ScZrCo2Al [Imm2] by r2SCAN (remark: metallic, and in good metals electrons carry most of the heat) => Pugh's ductility index (B/G) 2.39, longitudinal sound velocity 5.85 km/s, transverse sound velocity 3.03 km/s, Debye velocity 3.39 km/s, Debye temperature 401 K, lower limit of lattice thermal conductivity 1.0 W/mK
Fm-3m K2Pt(111) on P63/mmc MoSe2(0001) by r²SCAN+rVV10 with HSE06 band edges => valence band offset (film relative to the substrate) 0.978 eV, conduction band offset (film relative to the substrate) 1.40 eV